Ta2Ir3Co3 (P-6m2) | r2SCAN | mean atomic volume 14 Å3/atom